Task: estimate the PBEsol result for monoclinic Ti4B3C (Cm).
Answer: cell volume V 159.8 Å³ and number of atoms in the cell 16

Q: What does r2SCAN give for orthorhombic NaTcO(PO4) (Pnma)?
A: The cell volume V is 377.3 Å³ and the number of formula units Z is 4.

Task: estimate the LDA result for AgAlS2 (P3m1).
Answer: cell volume V (Z = 1) 69.54 Å³ and volume per atom 17.39 Å³

Task: estimate the r²SCAN+D4 result for triclinic P2O2F4 (P-1).
Answer: cell volume V (Z = 2) 232.6 Å³ and volume per atom 14.54 Å³

Q: What does r2SCAN give for LaRh6SiAs3 (P-6m2)?
A: The cell volume V is 171.4 Å³ and the number of formula units Z is 1.

Task: estimate the r²SCAN+rVV10 result for hexagonal ScHBrCl (P63mc).
Answer: cell volume V 143.9 Å³ and number of atoms in the cell 8

Q: What does r2SCAN give for orthorhombic Sc2MnB6 (Pbam)?
A: The cell volume V (Z = 4) is 328.7 Å³.

Q: What does r2SCAN give for triclinic Sr7NiRh8Te8O48 (P1)?
A: The cell volume V (Z = 1) is 1007 Å³.

Q: What does PBE give for LaScPb (I4/mmm)?
A: The cell volume V (Z = 4) is 368.4 Å³.

Task: estimate the r²SCAN+rVV10 result for tetragonal La2Te3 (P42/nmc).
Answer: cell volume V (Z = 2) 357.1 Å³

Task: estimate the PBE result for cubic CaTiO3 (Pm-3m).
Answer: cell volume V (5 atoms) 58.72 Å³

Task: estimate the PBE result for tetragonal SnSiC2 (P-4m2).
Answer: cell volume V 52.70 Å³ and number of formula units Z 1